Computed values

Q: What does r2SCAN+rVV10 give for rhombohedral CsLuS$_{2}$ (space group #166)?
A: The F$_{vib}$ including zero-point energy at 50 K is 28 meV atom⁻¹, the F$_{vib}$ including zero-point energy at 100 K is 23 meV atom⁻¹, the F$_{vib}$ including zero-point energy at 200 K is 0.0 meV atom⁻¹, the F$_{vib}$ including zero-point energy at 298 K is -33 meV atom⁻¹, the F$_{vib}$ including zero-point energy at 600 K is -178 meV atom⁻¹ and the F$_{vib}$ including zero-point energy at 1000 K is -430 meV atom⁻¹.

Task: estimate the r2SCAN result for orthorhombic GaCrSe$_{3}$ (space group #62).
Answer: F$_{vib}$ including zero-point energy at 50 K 32 meV atom⁻¹, F$_{vib}$ including zero-point energy at 100 K 28 meV atom⁻¹, F$_{vib}$ including zero-point energy at 200 K 9 meV atom⁻¹, F$_{vib}$ including zero-point energy at 298 K -21 meV atom⁻¹, F$_{vib}$ including zero-point energy at 600 K -154 meV atom⁻¹ and F$_{vib}$ including zero-point energy at 1000 K -391 meV atom⁻¹

Task: estimate the r2SCAN result for hexagonal Zr$_{2}$N$_{2}$Se (space group #194).
Answer: F$_{vib}$ including zero-point energy at 50 K 60 meV atom⁻¹, F$_{vib}$ including zero-point energy at 100 K 58 meV atom⁻¹, F$_{vib}$ including zero-point energy at 200 K 48 meV atom⁻¹, F$_{vib}$ including zero-point energy at 298 K 30 meV atom⁻¹, F$_{vib}$ including zero-point energy at 600 K -63 meV atom⁻¹ and F$_{vib}$ including zero-point energy at 1000 K -243 meV atom⁻¹

Q: What does r2SCAN give for Chevrel-phase Mo$_{3}$S$_{4}$?
A: The F$_{vib}$ including zero-point energy at 50 K is 46 meV atom⁻¹, the F$_{vib}$ including zero-point energy at 100 K is 44 meV atom⁻¹, the F$_{vib}$ including zero-point energy at 200 K is 32 meV atom⁻¹, the F$_{vib}$ including zero-point energy at 298 K is 10 meV atom⁻¹, the F$_{vib}$ including zero-point energy at 600 K is -96 meV atom⁻¹ and the F$_{vib}$ including zero-point energy at 1000 K is -294 meV atom⁻¹.

Task: estimate the r2SCAN+rVV10 result for tetragonal Cu$_{2}$ZnGeTe$_{4}$ (space group #121).
Answer: F$_{vib}$ including zero-point energy at 50 K 23 meV atom⁻¹, F$_{vib}$ including zero-point energy at 100 K 17 meV atom⁻¹, F$_{vib}$ including zero-point energy at 200 K -8 meV atom⁻¹, F$_{vib}$ including zero-point energy at 298 K -44 meV atom⁻¹, F$_{vib}$ including zero-point energy at 600 K -199 meV atom⁻¹ and F$_{vib}$ including zero-point energy at 1000 K -465 meV atom⁻¹

Task: estimate the r2SCAN+U result for MgV4O10 (space group P-1).
Answer: F$_{vib}$ including zero-point energy at 50 K 77 meV atom⁻¹, F$_{vib}$ including zero-point energy at 100 K 76 meV atom⁻¹, F$_{vib}$ including zero-point energy at 200 K 69 meV atom⁻¹, F$_{vib}$ including zero-point energy at 298 K 56 meV atom⁻¹, F$_{vib}$ including zero-point energy at 600 K -20 meV atom⁻¹ and F$_{vib}$ including zero-point energy at 1000 K -174 meV atom⁻¹

Task: estimate the r2SCAN result for orthorhombic KNa$_{2}$AuO$_{2}$ (space group #58).
Answer: F$_{vib}$ including zero-point energy at 50 K 41 meV atom⁻¹, F$_{vib}$ including zero-point energy at 100 K 37 meV atom⁻¹, F$_{vib}$ including zero-point energy at 200 K 19 meV atom⁻¹, F$_{vib}$ including zero-point energy at 298 K -8 meV atom⁻¹, F$_{vib}$ including zero-point energy at 600 K -132 meV atom⁻¹ and F$_{vib}$ including zero-point energy at 1000 K -355 meV atom⁻¹

Task: estimate the r2SCAN+rVV10 result for hexagonal LaAu$_{3}$(CN)$_{6}$·3H$_{2}$O (space group #193).
Answer: F$_{vib}$ including zero-point energy at 50 K 138 meV atom⁻¹, F$_{vib}$ including zero-point energy at 100 K 135 meV atom⁻¹, F$_{vib}$ including zero-point energy at 200 K 123 meV atom⁻¹, F$_{vib}$ including zero-point energy at 298 K 104 meV atom⁻¹, F$_{vib}$ including zero-point energy at 600 K 13 meV atom⁻¹ and F$_{vib}$ including zero-point energy at 1000 K -154 meV atom⁻¹

Q: What does r2SCAN give for tetragonal LuAu$_{2}$ (space group #139)?
A: The F$_{vib}$ including zero-point energy at 50 K is 15 meV atom⁻¹, the F$_{vib}$ including zero-point energy at 100 K is 7 meV atom⁻¹, the F$_{vib}$ including zero-point energy at 200 K is -24 meV atom⁻¹, the F$_{vib}$ including zero-point energy at 298 K is -68 meV atom⁻¹, the F$_{vib}$ including zero-point energy at 600 K is -247 meV atom⁻¹ and the F$_{vib}$ including zero-point energy at 1000 K is -543 meV atom⁻¹.

Task: estimate the r2SCAN result for rhombohedral Ca$_{2}$YBiO$_{6}$ (space group #146).
Answer: F$_{vib}$ including zero-point energy at 50 K 57 meV atom⁻¹, F$_{vib}$ including zero-point energy at 100 K 56 meV atom⁻¹, F$_{vib}$ including zero-point energy at 200 K 46 meV atom⁻¹, F$_{vib}$ including zero-point energy at 298 K 28 meV atom⁻¹, F$_{vib}$ including zero-point energy at 600 K -64 meV atom⁻¹ and F$_{vib}$ including zero-point energy at 1000 K -244 meV atom⁻¹

Q: What does r2SCAN+rVV10 give for orthorhombic scandium oxide bromide (space group #59)?
A: The F$_{vib}$ including zero-point energy at 50 K is 51 meV atom⁻¹, the F$_{vib}$ including zero-point energy at 100 K is 48 meV atom⁻¹, the F$_{vib}$ including zero-point energy at 200 K is 33 meV atom⁻¹, the F$_{vib}$ including zero-point energy at 298 K is 10 meV atom⁻¹, the F$_{vib}$ including zero-point energy at 600 K is -100 meV atom⁻¹ and the F$_{vib}$ including zero-point energy at 1000 K is -302 meV atom⁻¹.

Q: What does r2SCAN give for In3PO4 (space group P63)?
A: The F$_{vib}$ including zero-point energy at 50 K is 60 meV atom⁻¹, the F$_{vib}$ including zero-point energy at 100 K is 55 meV atom⁻¹, the F$_{vib}$ including zero-point energy at 200 K is 35 meV atom⁻¹, the F$_{vib}$ including zero-point energy at 298 K is 8 meV atom⁻¹, the F$_{vib}$ including zero-point energy at 600 K is -114 meV atom⁻¹ and the F$_{vib}$ including zero-point energy at 1000 K is -331 meV atom⁻¹.

Q: What does r2SCAN+U give for monoclinic CuCo$_{3}$(PO$_{4}$)$_{4}$ (space group #6)?
A: The F$_{vib}$ including zero-point energy at 50 K is 90 meV atom⁻¹, the F$_{vib}$ including zero-point energy at 100 K is 89 meV atom⁻¹, the F$_{vib}$ including zero-point energy at 200 K is 82 meV atom⁻¹, the F$_{vib}$ including zero-point energy at 298 K is 69 meV atom⁻¹, the F$_{vib}$ including zero-point energy at 600 K is -3 meV atom⁻¹ and the F$_{vib}$ including zero-point energy at 1000 K is -149 meV atom⁻¹.

Task: estimate the r2SCAN result for SrCu3Sn4O12 (space group Im-3).
Answer: F$_{vib}$ including zero-point energy at 50 K 65 meV atom⁻¹, F$_{vib}$ including zero-point energy at 100 K 64 meV atom⁻¹, F$_{vib}$ including zero-point energy at 200 K 55 meV atom⁻¹, F$_{vib}$ including zero-point energy at 298 K 39 meV atom⁻¹, F$_{vib}$ including zero-point energy at 600 K -47 meV atom⁻¹ and F$_{vib}$ including zero-point energy at 1000 K -216 meV atom⁻¹

Q: What does r2SCAN+rVV10 give for orthorhombic LaScSe$_{3}$ (space group #62)?
A: The F$_{vib}$ including zero-point energy at 50 K is 26 meV atom⁻¹, the F$_{vib}$ including zero-point energy at 100 K is 21 meV atom⁻¹, the F$_{vib}$ including zero-point energy at 200 K is -1 meV atom⁻¹, the F$_{vib}$ including zero-point energy at 298 K is -34 meV atom⁻¹, the F$_{vib}$ including zero-point energy at 600 K is -180 meV atom⁻¹ and the F$_{vib}$ including zero-point energy at 1000 K is -432 meV atom⁻¹.

Task: estimate the r2SCAN result for monoclinic AgSc(CO$_{3}$)$_{2}$ (space group #15).
Answer: F$_{vib}$ including zero-point energy at 50 K 100 meV atom⁻¹, F$_{vib}$ including zero-point energy at 100 K 98 meV atom⁻¹, F$_{vib}$ including zero-point energy at 200 K 87 meV atom⁻¹, F$_{vib}$ including zero-point energy at 298 K 70 meV atom⁻¹, F$_{vib}$ including zero-point energy at 600 K -12 meV atom⁻¹ and F$_{vib}$ including zero-point energy at 1000 K -171 meV atom⁻¹